| compound | space group | case | theory | result |
|---|---|---|---|---|
| CoSn8 | P-62m | - | PBEsol+DMFT | γ_el 13.545 mJ/(mol K²) |
| Ge2AsTe6 | C2/c | - | r2SCAN+rVV10 | E_above_hull 96 meV atom⁻¹; E_coh 2.85 eV/atom; density of states at the Fermi level 0.42 per eV per atom; Sommerfeld parameter γ from the bare DOS at E_F 9.00 mJ/(mol K²); density 6.40 g/cc; E_form (SOC) 0.059 eV/atom |
| Sr2AgAu | Pmc2_1 | - | DFT (r2SCAN) | E_above_hull 0.0 meV atom⁻¹; E_coh 3.03 eV/atom; density of states at the Fermi level 0.50 per eV per atom; Sommerfeld parameter γ from the bare DOS at E_F 4.72 mJ/(mol K²); density 6.57 g/cc; E_form (SOC) -0.561 eV/atom |
| Nb2PdPt6 | C2/m | - | DFT (r2SCAN) | E_above_hull 68 meV atom⁻¹; E_coh 6.25 eV/atom; density of states at the Fermi level 0.51 per eV per atom; Sommerfeld parameter γ from the bare DOS at E_F 10.89 mJ/(mol K²); density 17.28 g/cc; E_form (SOC) -0.564 eV/atom |
| Ba2Pt3Ge5 | Ibam | - | DFT (r2SCAN) | E_above_hull 34 meV atom⁻¹; E_coh 4.78 eV/atom; density of states at the Fermi level 0.36 per eV per atom; Sommerfeld parameter γ from the bare DOS at E_F 8.5 mJ/(mol K²); density 9.59 g/cc; E_form (SOC) -0.715 eV/atom |
| Al2S2Te | I4_1md | - | DFT (r2SCAN) | lowest Γ-point phonon frequency excluding acoustic modes (imaginary reported as negative) 59.65 cm^-1; coefficient of linear expansion at 300 K averaged over the three principal axes 7.978 ×10⁻⁶ K⁻¹; Gruneisen gamma at 300 K 0.541; isobaric heat capacity at 300 K 108.20 J/(mol K); entropy S at T = 298.15 K 140.35 J/(mol K) |
| VRh8 | - | (100) film, about 8 Å thick ({110} on the underlying cubic axes), with Ir for the outermost Rh | PBEsol+DMFT | γ_el 25.443 mJ/(mol K²) |
| nickel orthogermanate (Ni2GeO4) | Fd-3m | - | r2SCAN, quasi-harmonic to first order, at constant pressure, with the electrons' part, if any | heat capacity at constant pressure at 300 K (r2SCAN) 131.6 J/(mol K) |